{"compound": "Sr₂Sc₂InGa", "space_group": "Imma", "method": "optPBE-vdW", "unit cell volume [Å³]": 734.7, "number of formula units Z": 4}